Computed values

| Formula | Symmetry | System | Functional | Remark | Result |
|---|---|---|---|---|---|
| CsLiSnO3 | P21/m | - | r2SCAN | - | hole eff. mass (3° from c) 2.3 m0; m*h,b 3.3 m0; hole mass 3° off the bc-plane normal 27 m0 |
| Cu₂Te₃(1 0 0) surface | Pmma, orthorhombic | - | r2SCAN | - | electron work function 4.7 eV |
| PtSSe | R-3m, rhombohedral | +5.4% shear strain between [1-100] and [0001] | HSE06+D3(BJ) | - | calculated smallest valence-to-conduction band gap at the same k-point 1.245 eV; strain-induced change in total energy 2.188 meV atom⁻¹; τ_shear 0.448 GPa |
| SrZn₂(AsO₄)₂ | P2₁/c, monoclinic | zinc monovacancy (V_Zn), site 4e at 0.43 0.07 0.72, in the growth that favours it most | r²SCAN with HSE06 band edges | further charges may be stable | E_form (EF at midgap) 3.07 eV |
| Ba2PdPt3Ga4 | P-4m2 | - | r2SCAN | - | electric field gradient Vzz at Ba 1.83 ×10²¹ V/m²; magnitude of e²qQ/h at the Ba site 10.4 MHz; highest-frequency Ba NQR line 5.26 MHz; electric field gradient Vzz at Pd 11.1 ×10²¹ V/m²; asymmetry parameter η of the Pd EFG tensor 0.00 |
| ordered Mg₀.₅Cd₀.₅Te | Pmn2₁, orthorhombic | holes | r²SCAN+SOC | - | thermopower at room temperature for a doping level of 1e+18 cm⁻³ 465 μV K⁻¹; thermopower at room temperature for a doping level of 1e+19 cm⁻³ 278 μV K⁻¹; thermopower at room temperature for a doping level of 1e+20 cm⁻³ 135 μV K⁻¹; thermopower at room temperature for a doping level of 1e+21 cm⁻³ 38 μV K⁻¹ |
| V0.875Sn0.125O2 | Pmma | random alloy | r²SCAN+U | The cell didn't keep the structure that is given, since the atoms of one kind of site moved 0.20 Å together, so its values are those of a distorted form | avg. interatomic distance for bonded V–O pairs 1.94 Å; avg. interatomic distance for bonded Sn–O pairs 2.03 Å |
| NaCl-type YBi | - | - | r²SCAN+rVV10 | - | ρ_calc 7.94 g/cm^3; cohesion energy 4.59 eV/atom; electronic DOS g(EF) 0.115 per eV per atom |
| PdPt₄Ni₃ | I4/mmm, tetragonal | +1.5% biaxial strain in the (110) plane, other dimensions held | HSE06 | - | net magnetization 0.6 μB per atom |
| Cs2CoTeO6 | C2/m | - | HSE06 | - | calculated energy band gap 2.9 eV |
| InSiO₃ | P-31m, trigonal | silicon monovacancy (V_Si) | r²SCAN with HSE06 band edges | further charges may be stable | photoluminescence linewidth at room temperature for recombination of a valence-band hole with the defect in charge state -3 0.43 eV |
| Ba₃CeMn₂O₉ | P-3m1, trigonal | - | r²SCAN+U | - | in-plane (ab) electron effective mass 6.3 m0; electron effective mass me* along the c direction 11 m0 |